## SnPt6Nb (space group P4/mmm)
DFT-r2SCAN results
CIE 1976 lightness: 81
CIELAB a*: 0.00
CIELAB b*: -2
C* (CIELAB color): 2

## Ni5Li2O9 (space group P1), (10-1) face
DFT-r2SCAN results
E_surf: 0.89 J m⁻²

## NiAg2F4 (space group Pbam), at T = 300 K
r²SCAN+U results
phonon thermal conductivity along the a axis: 1.2 W/(m K)
lattice thermal conductivity κ_l in the b direction: 0.85 W/(m K)
κ_lat (c axis): 2.1 W/(m K)

## CrYTeO6 (space group P-31c)
r²SCAN+U results
principal component of the electric field gradient at the yttrium site: -3.44 ×10²¹ V/m²
asymmetry parameter η of the Y EFG tensor: 0.00
principal component of the electric field gradient at the chromium site: 0.89 ×10²¹ V/m²
asymmetry parameter η of the Cr EFG tensor: 0.02
magnitude of the Cr quadrupole coupling constant: 3.23 MHz
highest nuclear quadrupole resonance frequency of chromium: 1.61 MHz

## SnCrLiF6 (space group P312)
r²SCAN+U results
Cr 3d electron count per atom (filled states): 3.9
centre of gravity of the occupied Cr 3d states with respect to the top of the valence band: -2.70 eV
Sn 5s electron count per atom (filled states): 1.9
centre of gravity of the occupied Sn 5s states with respect to the top of the valence band: -3.35 eV
Sn 5p electron count per atom (filled states): 0.6
centre of gravity of the occupied Sn 5p states with respect to the top of the valence band: -5.17 eV

## glassy Ge18Sb34Se25Te23
r²SCAN+rVV10 results
remark: a learned potential made the glass; this method failed its lab check; its conductivities tend to be low
κ_AF(300 K): 0.160 W/(m K)
thermal diffusivity D at T = 300 K: 0.124 mm²/s

## TlCuHfSeS2 (space group Cmcm)
r²SCAN shifted to the HSE06 gap results
n_a(589 nm): 3.15
real part of the refractive index for E ∥ b at 589 nm: 3.18
RI at 589 nm (along c): 3.57

## W2B on Ge(001)
DFT-r2SCAN results
specific interface energy γ_i: 1.94 J m⁻²

## MoNbB2 (space group Amm2), spin-orbit: if heavy
linear response in r²SCAN results
λ: 0.539

## Cu3SbSe4 (space group I-42m)
DFT-r2SCAN results
interband contribution to ε_2 at 0.5 eV: 30
interband contribution to ε_2 at 0.75 eV: 19
interband contribution to ε_2 at 1 eV: 9.0
interband contribution to ε_2 at 1.25 eV: 6.7
interband contribution to ε_2 at 1.5 eV: 5.2
interband contribution to ε_2 at 2 eV: 7.1

## NdRhSn (space group P-62m)
DFT-r2SCAN results
bare plasma frequency ω_pl: 2.90 eV
√⟨v_F²⟩: 2.98 ×10⁵ m/s
resistivity–mean free path product (ρλ): 19.8 ×10⁻¹⁶ Ω m²
minimum unscreened plasma frequency: 2.67 eV
maximum Drude plasma frequency: 3.31 eV
ρ_0λ along the best axis: 15.2 ×10⁻¹⁶ Ω m²

## CoGe (space group P63/mmc), P63/mmc symmetry prior to optimization
DFT-PBEsol results
compression modulus: 176 GPa

## cristobalite-like BPO4, pressurized to 4 GPa
PET-OMAD-S (machine-learned potential) results
remark: without LO-TO splitting
highest optical phonon frequency at Γ: 1081 cm-1

## TiNpNa2S4 (space group P2/m)
r²SCAN shifted to the HSE06 gap results
calculated energy difference ΔE (absorption onset minus band gap): 0.42 eV
direct absorption onset at α = 10 μm⁻¹: 1.04 eV
direct-transition absorption coefficient α(589 nm): 25 per μm
ideal solar cell efficiency for a 0.5 μm thick absorber with direct absorption only: 14.2 %

## Al2MgSiN4 (space group I-42m)
DFT-r2SCAN results
electron effective mass: 0.40 m0

## Mg4N2ClI (space group R-3m)
DFT-PBEsol results
reciprocal of the direction-averaged inverse hole effective mass: 0.330 m0
isotropic shear modulus μ (Hill approximation): 49.07 GPa
Hill Young's modulus E_H: 122.0 GPa
c11: 199.5 GPa
c12: 44.48 GPa

## BiTeO4 (space group C2)
DFT-r2SCAN results
switching energy barrier ΔE (upper limit): 125 meV per atom
polar double-well depth (upper bound): 125 meV per atom
upper bound on the theoretical polarization switching field: 77.8 MV/cm
excess energy of the non-polar reference phase over the polar crystal: 125 meV per atom

## OsHoB2 (space group Pnma)
DFT-r2SCAN results
asymmetry parameter η of the B EFG tensor: 0.94
magnitude of the B quadrupole coupling constant: 0.357 MHz
highest nuclear quadrupole resonance frequency of boron: 0.203 MHz

## U3Na2S8 (space group C2/m)
DFT-HSE06 results
calculated band gap E_g: 0.35 eV

## InSnF3 (space group Cm), holes
r²SCAN+SOC results
S at carrier concentration 1e+18 cm⁻³ and T = 300 K: 479 μV K⁻¹
S at carrier concentration 1e+19 cm⁻³ and T = 300 K: 284 μV K⁻¹
S at carrier concentration 1e+20 cm⁻³ and T = 300 K: 113 μV K⁻¹
S at carrier concentration 1e+21 cm⁻³ and T = 300 K: 30 μV K⁻¹

## cubic YPt3(100)/cubic BaZrO3(100) interface
r²SCAN+rVV10 with HSE06 band edges results
remark: this method failed a lab check: a barrier's change between two metals on one substrate
electron barrier height: 1.17 eV
hole barrier height: 3.51 eV

## C8H24MnN2Se10Sn4 (space group I-4)
r²SCAN+rVV10 results
maximum local spin magnetic moment μ_spin within a sphere: 4.27 μ_B

## cubic FeS2(100)/cubic SrTiO3(100) stack
r²SCAN+rVV10 with HSE06 band edges results
valence-band edge of the film above that of the substrate: 0.09 eV
conduction-band edge of the film above that of the substrate: -1.01 eV

## Ni(111) on YTaO4(010) (M′-fergusonite structure)
r²SCAN+rVV10 results
remark: this method failed a lab check: a work of adhesion's change between two substrates
work of separation: 1.00 J m⁻²
W_adh (upper limit 2 × metal surface energy): 1.00 J m⁻²
wetting angle: 127 °

## GaYBr (space group P-3m1)
r²SCAN+rVV10 results
real dielectric function ε_1(633 nm): 8.3
absorptive part ε_2 of the complex permittivity for 633 nm light: 23

## Ga2AuPt (space group Pmc21)
DFT-r2SCAN results
density of states at the Fermi level with spin-orbit coupling: 0.26 per eV per atom

## Pt2NiLa6 (space group P21/c)
DFT-r2SCAN results
magnetization: 0.027 T
degree of spin polarisation at the Fermi energy: -6 %

## Zr3PdS6 (space group R-3)
DFT-r2SCAN results
compression modulus: 61 GPa

## Na6Be8O11 (space group P-1)
DFT-r2SCAN results
convex hull distance ΔE_hull: 4 meV per atom
energy of cohesion: 5.16 eV/atom
ρ_calc: 2.50 g/cm3

## C30H32N2 (space group P-1)
r²SCAN+rVV10 results
bulk-to-shear modulus ratio: 2.65
longitudinal sound velocity: 3.67 km s⁻¹
shear-wave speed c_s: 1.84 km s⁻¹
Debye velocity: 2.06 km s⁻¹
Debye temperature: 297 K
minimum lattice contribution to the thermal conductivity: 0.95 W/(m K)

## γ-GeSe (space group P63mc)
r²SCAN+rVV10 results
shortest Ge–Se distance: 2.55 angstrom

## Pr4O4Se3 (space group Amm2)
DFT-r2SCAN results
elastic constant C44: 47.5 GPa
elastic constant C55: 9.3 GPa
elastic constant C66: 49.5 GPa